Formula; Symmetry; Theory; Result
Ca1 Pd2 Pt1; R-3m, rhombohedral; r2SCAN; "E_hull 57 meV atom⁻¹; cohesive energy Ec 4.62 eV atom⁻¹; electronic DOS g(EF) 0.71 per eV per atom; bare Sommerfeld coefficient 6.72 mJ/(mol K²); theoretical density 10.17 g/cm3; formation energy with SOC -0.612 eV atom⁻¹"
Ga2 Ir3 Mg1; P4/mmm, tetragonal; r2SCAN; "E_hull 16 meV atom⁻¹; cohesive energy Ec 5.30 eV atom⁻¹; electronic DOS g(EF) 0.16 per eV per atom; bare Sommerfeld coefficient 2.34 mJ/(mol K²); theoretical density 14.57 g/cm3; formation energy with SOC -0.484 eV atom⁻¹"
Bi2 Sr1 Y1; R-3m, rhombohedral; r²SCAN+rVV10; "E_hull 94 meV atom⁻¹; cohesive energy Ec 3.83 eV atom⁻¹; electronic DOS g(EF) 0.59 per eV per atom; bare Sommerfeld coefficient 5.56 mJ/(mol K²); theoretical density 7.09 g/cm3; formation energy with SOC -1.027 eV atom⁻¹"
Co1 Fe2 Se4; Cm, monoclinic; r2SCAN; "E_hull 91 meV atom⁻¹; cohesive energy Ec 3.76 eV atom⁻¹; electronic DOS g(EF) 0.38 per eV per atom; bare Sommerfeld coefficient 6.23 mJ/(mol K²); theoretical density 6.43 g/cm3"